DFT results

Task: estimate the r2SCAN+rVV10 result for C3H5ClCu2N4S in C2/c.
Answer: avg. Bader vol. (Cu) 13.7 Å³, avg. Bader vol. (C) 8.8 Å³, avg. Bader vol. (N) 11.5 Å³, avg. Bader vol. (H) 6.4 Å³, avg. Bader vol. (S) 22.0 Å³ and avg. Bader vol. (Cl) 28.4 Å³

Task: estimate the hybrid DFT (HSE06) result for Na3CuFe3O8 in R-3m.
Answer: calculated smallest valence-to-conduction band separation at the same k-point 0.98 eV

Task: estimate the DFT (r2SCAN) result for SrCaMg in I4mm.
Answer: orbital-resolved DOS at EF for Sr 4d (eV⁻¹ per Sr atom) 1.38 and orbital-resolved DOS at EF for Ca 3d (eV⁻¹ per Ca atom) 0.98

Q: What does DFT-PBEsol give for SrMg2Cu2 in I4/mmm?
A: The heat of formation is 0.0 eV per atom.

Task: estimate the DFT-PBEsol result for Sc7Ga2Te2 in Imm2.
Answer: cell volume per atom 22 A^3/atom

Q: What does DFT (r2SCAN) give for Ti3RuCu2 in P4/mmm?
A: The calculated band gap is 0.0 eV.

Task: estimate the DFT (r2SCAN) result for a-Hf0.85La0.15OxNy (N/(N+O) = 0.38) (remark: a learned potential made the glass).
Answer: ε(0) 24.978

Q: What does DFT (r2SCAN) give for Si (110) contacted by YCu2?
A: The interface energy is -0.15 J/m².

Q: What does HSE06+SOC give for holes in BaInTaO5 in C2/c?
A: The Seebeck coefficient at 900 K and a carrier concentration of 1e+18 cm⁻³ is 784 μV/K, the Seebeck coefficient at 900 K and a carrier concentration of 1e+19 cm⁻³ is 586 μV/K, the Seebeck coefficient at 900 K and a carrier concentration of 1e+20 cm⁻³ is 388 μV/K and the Seebeck coefficient at 900 K and a carrier concentration of 1e+21 cm⁻³ is 190 μV/K.

Task: estimate the PBEsol+DMFT at 600 K with a fixed double counting, paramagnetic result for MnRu3Si4 in P1.
Answer: paramagnetic DMFT band gap 0.0 eV, equal-time local moment from DMFT 2.83 μ_B and long-lived local magnetic moment (DMFT) 2.36 μ_B

Task: estimate the DFT (r2SCAN) result for reidite (ZrSiO4) in I4_1/a.
Answer: effective mass of holes in the a–b plane 1.6 m₀ and mh* along c 7.8 m₀

Q: What does DFT (r2SCAN) give for Nd2MgSnO6 in P2_1/c (at a temperature of 300 K)?
A: The frequency ω at which the normalized cumulative κL of 100 nm grains reaches 50% is 67 cm^-1 and the frequency ω at which the normalized cumulative κL of 100 nm grains reaches 90% is 240 cm^-1.

Q: What does DFT (r2SCAN) give for VAgAl2 in P4/mmm?
A: The g(EF) is 0.29 per eV per atom.

Q: What does r2SCAN+U give for Li4CoCrO6 in C2?
A: The electron effective mass for density of states calculations is 2.4 m₀, the effective DOS Nc (T = 300 K) is 9.1e+19 cm⁻³, the gap to the next-higher conduction band in the same spin channel is 0.70 eV, the spin splitting between the conduction band edges is 0.50 eV, the mh* is 2.5 m₀ and the hole density-of-states effective mass is 1.6 m₀.

Q: What does DFT (r2SCAN) give for Ta6NbCo6 in R-3m?
A: The m(Nb) is -0.03 μ_B.

Q: What does DFT (r2SCAN) give for LiAg2GaF6 in P2_1/c?
A: The 2p orbital population per F atom (occupied states) is 5.6 and the centre of gravity of the occupied F 2p states with respect to the top of the valence band is -3.64 eV.

Q: What does MS1 give for Hf6FeCo2N6 in Fmmm (remark: doubtful: it includes the strain energy of another functional's geometry)?
A: The heat of formation is -1.5 eV per atom.

Q: What does DFT (r2SCAN) give for the (11-2) surface of Ac5Pt2O12 in C2/m?
A: The E_surf is 0.8 J/m².

Q: What does r2SCAN+SOC give for p-type transport in Sr3SiO5 in I4/mcm?
A: The maximum power factor divided by relaxation time at 300 K is 51 ×10¹⁰ W/(m K² s), the maximum power factor divided by relaxation time at 600 K is 72 ×10¹⁰ W/(m K² s) and the maximum power factor divided by relaxation time at 900 K is 81 ×10¹⁰ W/(m K² s).

Q: What does DFT (r2SCAN) give for the GaRe–ZrO2 interface (remark: a learned potential made the glass; this method failed a lab check: effective work function on HfO₂)?
A: The effective workfunction Φ_eff is 3.935 eV.

Task: estimate the DFT (r2SCAN) result for the Nb9As2S10 (001) surface in P-62m.
Answer: E_surf 0.1 J/m²

Q: What does hybrid DFT (HSE06) give for the CaCO3 (001) surface in P-1 (O-terminated, with CaC beneath, from the bulk band edges)?
A: The surface ionization potential is 7.8 eV.

Q: What does r2SCAN+rVV10 with HSE06 band edges give for PtS (101) contacted by HoHg (110) (remark: this method failed a lab check: a barrier's change between two metals on one substrate; 4f levels left out)?
A: The electron injection barrier is 0.50 eV and the hole injection barrier is 1.07 eV.

Q: What does DFT (r2SCAN) give for NbNi6Al in P4/mmm?
A: The λe-ph is 0.07, the relative contribution of the three lowest phonon branches to λ is 26 %, the critical temperature for superconductivity is 0.00 K, the superconducting Tc from anisotropic theory is 0.00 K, the renormalized Sommerfeld coefficient γ0(1 + λep) is 3.0 mJ/(K² mol of formula units) and the Fermi-level density of states g(EF) summed over spin is 0.15 per eV per atom.

Task: estimate the hybrid DFT (HSE06) result for the CeHf3O8 (102) surface in P-1 (CeHfO6-terminated, with 2 Hf beneath, from the bulk band edges).
Answer: surface ionization potential 6.8 eV

Q: What does DFT (r2SCAN) give for SrAg2Al10 in Fmmm?
A: The orbital-resolved DOS at EF for Sr 4d (eV⁻¹ per Sr atom) is 0.29, the orbital-resolved DOS at EF for Ag 4d (eV⁻¹ per Ag atom) is 0.060 and the orbital-resolved DOS at EF for Al 3p (eV⁻¹ per Al atom) is 0.25.

Q: What does hybrid DFT (HSE06) give for thortveitite-type Mn2P2O7?
A: The calculated band gap is 5.4 eV.

Q: What does DFT-PBEsol give for a neutral He interstitial in Rh2CuSi in P4/mmm (32-atom cell)?
A: The electronic density of states near the Fermi level (within about 0.4 eV) is 0.405 states/eV per atom.

Task: estimate the DFT (r2SCAN) result for TmCuB5O10 in Ibam (at a temperature of 300 K).
Answer: frequency at which the normalised accumulated lattice thermal conductivity reaches 50% 85 cm^-1 and frequency at which the normalised accumulated lattice thermal conductivity reaches 90% 392 cm^-1

Q: What does DFT (r2SCAN) give for La2NiScSe5 in Cmc2_1?
A: The g(EF) is 0.10 per eV per atom.

When Y2O3 (Ia-3) is measured, the thermal conductivity is 14 W/(m K) (293 K). When Y2O3 (bixbyite, Ia-3) is measured, the thermal conductivity is 13 W/(m K) (300 K).
Task: estimate the DFT (r2SCAN) result for Gd2S3-type Y2O3 in Pnma (at a temperature of 300 K).
Answer: phononic part of the thermal conductivity for heat flow along the crystallographic a axis 3.5 W m⁻¹ K⁻¹, lattice thermal conductivity κl in the b direction 5.3 W m⁻¹ K⁻¹ and lattice part of the thermal conductivity along c 1.8 W m⁻¹ K⁻¹

Q: What does DFT (r2SCAN) give for Mn2CoIr in I-4m2?
A: The shear modulus G is 91.9 GPa, the elastic modulus (E) is 231 GPa, the Poisson ratio (ν) is 0.26, the density ρ is 11.5 g/cm3, the bulk modulus is 157 GPa and the universal anisotropy is 1.5.